euclase (BeAlSiO5H) / HSE06 hybrid DFT / calculated band gap Eg: 7.5 eV